Calculated properties

hexagonal IrCuAl2 (P-6m2), on the lattice of AgCuAl2
functional: GGA-PBEsol
lowest optical phonon at the zone centre (negative if imaginary): 63.20 cm⁻¹

trigonal YScAlN3 (P3m1)
functional: GGA-PBEsol
volume: 11.2 Å³ per atom